Simulation summary

## Ag$_2$RuCO$_2$F$_6$ (P$\bar{1}$, no. 2)
r2SCANh results
cell volume V (12 atoms): 196.6 Å³

## In$_3$GaSb$_3$N (Pm, no. 6)
PET-OMat-S (machine-learned potential) results
conventional cell volume: 229.5 Å³
number of formula units Z: 1
volume per atom: 28.69 Å³

## Be$_3$MgS$_2$Se$_2$ (R3m, no. 160)
PET-OMat-S (machine-learned potential) results
volume of the conventional unit cell (hexagonal axes): 430.4 Å³
number of atoms in the cell: 24

## HfZrIr6B (F-43m)
mBEEF results
unit cell volume (Z = 4): 506.2 Å³

## Mg$_2$RhAl$_3$ intermetallic (R$\bar{3}$m, no. 166)
HSE06 results
cell volume (hexagonal axes, 18 atoms): 300.5 Å³

## TlGe$_2$Te$_3$ (P$\bar{3}$1m, no. 162)
r2SCAN+rVV10 results
unit cell volume (Z = 2): 398.3 Å³

## Rb2WCl4F2 (C2/m)
r2SCAN+U+rVV10 results
volume of the unit cell (Z = 2): 428.9 Å³

## pyrochlore Lu$_2$Mn$_2$O$_7$
PBEsol results
volume of the unit cell (88 atoms): 929.3 Å³

## K2NaGeF8 (P-1)
r2SCAN results
unit cell volume: 172.4 Å³
number of atoms in the cell: 12
volume per atom: 14.37 Å³

## AuInSn (Cm)
PBEsol results
volume of the unit cell (Z = 2): 140.1 Å³

## In$_2$TeSe (P6$_3$mc, no. 186)
PBEsol+D3 results
unit-cell volume: 253.8 Å³
number of formula units Z: 2

## LiMg$_4$S$_4$Cl (I4/mmm, no. 139)
r2SCAN+rVV10 results
conventional cell volume (Z = 2): 345.2 Å³

## Ag$_6$Au$_2$Al intermetallic (Immm, no. 71)
EAM (force field) results
cell volume V: 302.4 Å³
number of atoms in the cell: 18

## NbW$_5$V$_2$ intermetallic (I4/mmm, no. 139)
HSE06 results
unit cell volume: 244.6 Å³
number of atoms in the cell: 16

## barium bismuth fluoride (BaBiF$_6$) (R$\bar{3}$m, no. 166)
SevenNet-l3i5 (machine-learned potential) results
cell volume V (hexagonal axes): 406.8 Å³
number of formula units Z: 3
volume per atom: 16.95 Å³

## magnesium molybdenum nitride (Mg$_3$MoN$_4$) (Pmn2$_1$, no. 31)
r2SCAN results
volume of the unit cell (Z = 2): 204.5 Å³

## aluminum tantalum oxide (AlTaO$_4$) (Cmc2$_1$, no. 36)
MACE-MPA-0 (machine-learned potential) results
cell volume V: 293.9 Å³
number of atoms in the cell: 24

## lithium iron aluminum oxide (Li$_4$Fe$_3$AlO$_8$) (R$\bar{3}$m, no. 166)
r2SCAN+U results
unit-cell volume (hexagonal axes, 48 atoms): 426.2 Å³
volume per atom: 8.880 Å³

## titanium hafnium tantalum germanide (TiHfTaGe$_6$) (P2, no. 3)
r2SCAN results
cell volume V: 147.8 Å³
number of atoms in the cell: 9

## KAl3Si3O10(OH)2 (Cc)
r2SCAN results
unit cell volume: 937.4 Å³
number of formula units Z: 4

## Sc4BS3 (R-3m)
LDA results
unit-cell volume (hexagonal axes, Z = 3): 383.5 Å³

## TiV$_5$Mn$_4$ intermetallic (P4/mmm, no. 123)
PBEsol results
volume of the conventional unit cell (10 atoms): 120.1 Å³
volume per atom: 12.01 Å³

## InSb$_2$Se (C2/m, no. 12)
optB86b-vdW results
unit cell volume (16 atoms): 465.4 Å³

## ordered Cd$_{0.5}$Zn$_{0.5}$Te (P3m1, no. 156)
LDA results
cell volume V (8 atoms): 243.8 Å³

## LiKBr2 (P4/mmm)
PET-MAD-S 1.6 (machine-learned potential) results
volume of the conventional unit cell: 317.7 Å³
number of atoms in the cell: 12
volume per atom: 26.47 Å³

## wilkmanite (Ni3Se4) (C2/m)
SevenNet-l3i5 (machine-learned potential) results
volume of the conventional unit cell (14 atoms): 234.7 Å³

## Sr$_2$AlGeAs (P2$_1$/m, no. 11)
WC results
volume of the unit cell: 288.0 Å³
number of formula units Z: 2
volume per atom: 28.80 Å³

## CdTi(BO$_3$)$_2$ (P312, no. 149)
r2SCAN results
unit cell volume: 102.5 Å³
number of atoms in the cell: 10

## SeICl$_3$ (I$\bar{4}$3m, no. 217)
r2SCAN+D4 results
cell volume: 1370 Å³
number of atoms in the cell: 40
volume per atom: 34.25 Å³

## Mo (P6/mmm)
PBEsol results
conventional cell volume: 46.76 Å³
number of atoms in the cell: 3

## AuInSTe (I212121)
r2SCAN+SOC results
unit cell volume (16 atoms): 452.8 Å³

## TaNbFe4Al2 (R-3m)
PBE results
volume of the unit cell (hexagonal axes): 309.1 Å³
number of formula units Z: 3